{"formula": "ordered Sr1.5Ca1.5Zn", "sg": "Pmma, No. 51", "xc": "DFT (r2SCAN)", "volume of the conventional unit cell (16 atoms) [Å³]": 602.1}
{"formula": "AgZnVS4", "sg": "I-4, No. 82", "xc": "DFT (PBEsol)", "volume of the conventional unit cell (Z = 2) [Å³]": 305.6}
{"formula": "niobium ditelluride", "sg": "P63/mmc, No. 194", "xc": "PBE+D3(BJ)", "volume of the conventional unit cell (6 atoms) [Å³]": 149.9}
{"formula": "ScGaAl2SiO8", "sg": "Cm, No. 8", "xc": "DFT (PBE)", "volume of the conventional unit cell [Å³]": 277.9, "number of atoms in the cell": 26, "volume per atom [Å³]": 10.69}